compound	space group	functional	optical dielectric constant (real part, 633 nm)	ε″(633 nm)
La2MgPt3Al4	P-4m2	r2SCAN	-5.2	13
V<sub>3</sub>SiC	Pnma	r2SCAN	1.2	23
Mn<sub>7</sub>EuO<sub>12</sub>	Im-3	r²SCAN+U	1.8	2.3
Rh<sub>2</sub>TaSc	P4/mmm	r2SCAN	-0.83	18
Bi<sub>2</sub>Ni<sub>2</sub>Pr	P4/nmm	r2SCAN	-1.3	19
InHf<sub>6</sub>Sb<sub>2</sub>	P-62m	r2SCAN	-0.16	24
GaPt<sub>3</sub>Mg<sub>2</sub>	R-3m	r2SCAN	-4.4	21
PdRhBaAs<sub>2</sub>	I-4m2	r2SCAN	-0.72	6.9
YMnCoSi2	I-4m2	r2SCAN	4.4	15
Zr<sub>5</sub>BSb<sub>3</sub>	P6<sub>3</sub>/mcm	r2SCAN	1.8	21
Zr<sub>2</sub>CTe	R3m	r2SCAN	4.4	14
ZnPt<sub>2</sub>Pd<sub>5</sub>	Pbam	r2SCAN	-17	20
Ni7Ir3Si4	C2/m	r2SCAN	-1.0	24
IrUB<sub>3</sub>	P6<sub>3</sub>/mmc	r2SCAN	9.0	22
Pd<sub>2</sub>La<sub>2</sub>Si<sub>3</sub>	Cmcm	r2SCAN	6.1	18
Ga<sub>3</sub>Ru<sub>2</sub>Co	P4/mmm	r2SCAN	-0.57	12
CuBaS<sub>2</sub>	P4/nmm	r2SCAN	1.9	1.7
BaCdSb2	I4/mmm	r²SCAN+rVV10	8.7	4.8
Mg4RhIrIn2	P-6m2	r2SCAN	-1.8	15
TiAl3	P63/mmc	r2SCAN	2.8	23
Co<sub>4</sub>YLaP<sub>4</sub>	P4/mmm	r2SCAN	2.4	14
Ga<sub>3</sub>Rh<sub>2</sub>Zr<sub>2</sub>	C2/m	r2SCAN	-0.55	18
Ge3AsTe4	Imm2	r²SCAN+rVV10	-25	35
Al<sub>2</sub>Ru<sub>2</sub>YB	P4/mmm	r2SCAN	2.0	11